Computed values

Crystal  Symmetry  Method  Lowest optical phonon at the zone centre (negative if imaginary) [cm⁻¹]
CaMgS2  P4/mmm, No. 123  LDA  114.2